According to r²SCAN, Nb₂SnC MAX phase has a unit cell volume (Z = 2) of 127.3 Å³ and a volume per atom of 15.91 Å³.